DFT results

| compound | symmetry | functional | result |
|---|---|---|---|
| AgCuHgSnSe4 | I-4, No. 82 | r²SCAN | cell volume V (16 atoms) 421.9 Å³ |
| EuCu2Si2 | I4/mmm, No. 139 | r²SCAN | cell volume V (10 atoms) 164.2 Å³ |
| WPd12 | Im-3, No. 204 | GFN1-xTB (tight binding) | cell volume V (26 atoms) 423.9 Å³ |
| Th3SnO8 | Pca2_1, No. 29 | HSE | cell volume V 669.1 Å³; number of formula units Z 4 |